Q: What does PBEsol give for rhombohedral potassium metaniobate?
A: The unit-cell volume (hexagonal axes, 15 atoms) is 192.5 Å³.

Q: What does r²SCAN-L give for orthorhombic SrYAuSe3 (space group Cmcm)?
A: The unit-cell volume (Z = 4) is 612.5 Å³.

Q: What does r2SCAN give for tetragonal Pd6CuAl (space group P4/mmm)?
A: The unit-cell volume (8 atoms) is 114.8 Å³.

Task: estimate the r²SCAN+rVV10 result for monoclinic K2SmP2S7 (space group C2).
Answer: unit-cell volume 1251 Å³ and number of atoms in the cell 48

Q: What does PBEsol give for orthorhombic TaNbSiGe (space group Pmm2)?
A: The unit-cell volume is 128.8 Å³, the number of formula units Z is 2 and the volume per atom is 16.11 Å³.

Q: What does PBEsol give for bcc metallic silver?
A: The unit-cell volume (2 atoms) is 33.49 Å³.

Task: estimate the PBEsol result for orthorhombic IrNi5 (space group Cmmm).
Answer: unit-cell volume 132.9 Å³ and number of atoms in the cell 12

Task: estimate the r²SCAN+SOC result for tetragonal Mg5RhAg (space group P4/mmm).
Answer: unit-cell volume (7 atoms) 137.4 Å³

Task: estimate the PBEsol result for beta-cristobalite-type germanium(IV) oxide (space group I-42d) (remark: doubtful).
Answer: unit-cell volume (Z = 4) 193.4 Å³

Task: estimate the PBE result for hexagonal Ba3CrS5 (space group P63/mcm).
Answer: unit-cell volume (18 atoms) 450.9 Å³

Task: estimate the PET-OMat-S (machine-learned potential) result for monoclinic Ca2HfSe4 (space group P21/m).
Answer: unit-cell volume 407.6 Å³ and number of atoms in the cell 14

Q: What does PBE give for orthorhombic Cd4SSeTe2 (space group Pmm2)?
A: The unit-cell volume (8 atoms) is 255.2 Å³ and the volume per atom is 31.90 Å³.

Task: estimate the PET-OMat-S (machine-learned potential) result for trigonal Si3P4 (space group P31c).
Answer: unit-cell volume (28 atoms) 577.4 Å³

Q: What does r²SCAN+rVV10 give for monoclinic ZrSSe (space group C2/m)?
A: The unit-cell volume is 300.8 Å³, the number of formula units Z is 4 and the volume per atom is 25.06 Å³.

Task: estimate the SOGGA result for cubic Co6In2CN (space group Fm-3m).
Answer: unit-cell volume (40 atoms) 431.9 Å³

Task: estimate the r2SCAN result for zinc-blende BeS (space group F-43m).
Answer: unit-cell volume (Z = 4) 115.9 Å³ and volume per atom 14.49 Å³